Ni3Ag [C2/m] was studied in PBEsol+DMFT, where its Sommerfeld coefficient equals 103.92 mJ/(mol K²).
Ni₇SnAs₂ [I4/mmm] was studied in r2SCAN, where its energy above the hull (EAH) equals 14 meV per atom, its cohesive energy (E_coh) equals 4.35 eV/atom, its electronic DOS g(E_F) equals 0.53 per eV per atom, its γ_band equals 12.5 mJ/(mol K²), its theoretical density equals 8.71 g/cm³ and its ΔE_f with SOC equals -0.196 eV/atom.